formula  space group  system  theory  remark  cleavage energy [J/m2]
InTe (indium monotelluride)  R3m, no. 160  atomically thin sheet, thickness of 3 layers  PBE+D3(BJ)  -  0.32
W2Se3Te  C2/m  sheet, 1 layer  PBE+D3(BJ)  -  0.58
TiOBr (titanium oxybromide)  Pmmn, no. 59  atomically thin sheet, thickness 1 layer  DFT (LDA)  -  0.17
Al2SeS  P63mc  sheet, 2 layers  PBE+D3(BJ)  -  0.28
MoSeTe  R3m, no. 160  atomically thin sheet, thickness of 3 layers  SevenNet-0+D3(BJ) (machine-learned potential)  -  0.58
InGaSeTe  Cm  sheet, 3 layers  PET-OMat-S+D3(BJ) (machine-learned potential)  -  0.29
HfTaSe4  C2/m  sheet, 1 layer  DFT (LDA)  -  0.35
BiSbTe3  R3m  sheet, 3 layers  MACE-MPA-0+D3(BJ) (machine-learned potential)  -  0.50
rhombohedral antimony telluride  R-3m, no. 166  atomically thin sheet, thickness of 2 layers  DFT (LDA)  -  0.35
SnO  Pmn21  sheet, 4 layers  DFT (LDA)  -  0.30
ZrSeTe  P-3m1  sheet, 1 layer  DFT (LDA)  -  0.24
ordered Zr0.5Ti0.5Se2  P2/m, no. 10  atomically thin sheet, thickness 1 layer  PBE+D3(BJ)  -  0.50
SnCuO2  P4mm, no. 99  atomically thin sheet, thickness 1 layer  vdW-DF-cx  doubtful  0.52
ScHO2  Cmc21  sheet, 2 layers  PET-MAD-S 1.6+D3(BJ) (machine-learned potential)  -  0.94
HfSnSe4  C2/m  sheet, 2 layers  PBE+D3(BJ)  -  0.40
VPt2Se6  C2/m, no. 12  atomically thin sheet, thickness 1 layer  PBE+D3(BJ)  -  0.68
Janus SnSSe  P3m1  sheet, 2 layers  PBE+D3(BJ)  -  0.36
Hf2S3Se  Cm  sheet, 1 layer  PBE+D3(BJ)  -  0.39
ordered GaTe0.5Se0.5  R3m, no. 160  atomically thin sheet, thickness of 3 layers  PET-OMAD-S+D3(BJ) (machine-learned potential)  -  0.53
CrSbS3 (chromium antimony trisulfide)  P3m1, no. 156  atomically thin sheet, thickness of 2 layers  rev-vdW-DF2  -  0.33
WSeTe  P-3m1  sheet, 3 layers  PBE+D3(BJ)  -  0.68
2H-vanadium disulfide  P63/mmc, no. 194  atomically thin sheet, thickness 1 layer  PBE+D3(BJ)  -  0.55
AuBiAsCl  R3m, no. 160  atomically thin sheet, thickness of 4 layers  PBE+D3(BJ)  -  0.60
ordered Sn0.5Si0.5STe  Pm, no. 6  atomically thin sheet, thickness of 3 layers  PBE+D3(BJ)  -  0.41